Simulation summary

| crystal | symmetry | system | theory | lattice thermal conductivity κ_L in the a direction [W/(m·K)] | lattice thermal conductivity along [010] [W/(m·K)] | c-axis lattice thermal conductivity [W/(m·K)] |
|---|---|---|---|---|---|---|
| Na2YbGeO4 | I-42m | at 600 K | r²SCAN | 3.3 | 3.3 | 2.1 |
| BaSrSi | Pnma | at 300 K | r²SCAN | 1.1 | 1.3 | 1.3 |